At the DFT-PBEsol level, Sc2S3 (Fddd) shows a volume of the unit cell (Z = 16) of 1642 Å³. At the PET-OMat-S (machine-learned potential) level, SnSiC4N8 (#215) shows a volume of the unit cell of 345.1 Å³ and a number of formula units Z of 1. At the DFT-r2SCAN level, AlSb (F-43m) shows a volume of the unit cell of 235.8 Å³, a number of formula units Z of 4 and a volume per atom of 29.47 Å³. According to r2SCAN+rVV10, C15H15FN2O3 (#2) has a volume of the unit cell (72 atoms) of 647.3 Å³. At the PET-OMat-S (machine-learned potential) level, Mg2ZnPd (#225) shows a volume of the unit cell (Z = 4) of 269.4 Å³ and a volume per atom of 16.84 Å³. According to PET-OMAD-S (machine-learned potential), CdSiN2 (I-42d) has a volume of the unit cell of 188.1 Å³ and a number of atoms in the cell of 16. At the DFT-PBE level, Sc2AlGaO6 (#146) shows a volume of the unit cell (hexagonal axes, 30 atoms) of 316.7 Å³. At the r2SCAN+U level, Na2CuSi4O10 (#2) shows a volume of the unit cell of 426.7 Å³ and a number of formula units Z of 2.